Calculated properties

Hg4Cd4S7Se (#6), (001) in-plane biaxial strain of +0.5%
functional: DFT-PBEsol
maximum distance from Hg to its first-shell neighbors: 2.644 Å
strain along the (001) plane normal: -0.580 %